DFT results

- Sr3W2O9 (space group C2/c), interstitial C: r2SCAN volume that one added C atom takes up 21.3 Å³, change of the cell's net moment with one C atom added 2 μB